Sr2MgPd3Sn4 (P-4m2)
functional: r²SCAN
Sr 4d projected DOS at the Fermi level (states/eV per Sr atom): 0.43
Pd 4d projected DOS at the Fermi level (states/eV per Pd atom): 0.27
Sn 5s projected DOS at the Fermi level (states/eV per Sn atom): 0.057
Sn 5p projected DOS at the Fermi level (states/eV per Sn atom): 0.60

Nb3AlC2(20-21) slab (P63/mmc)
functional: r²SCAN
γ_surf: 2.31 J m⁻²

Hg3Bi4Sb2 (P-3m1)
functional: r2SCAN+rVV10
magnetization M: 0.00 μ_B/atom

orthorhombic CoP, neutral P vacancy (V(P)), P-rich conditions
functional: r²SCAN
unrelaxed E_form: 1.97 eV
ΔM_net: -3.8 μ_B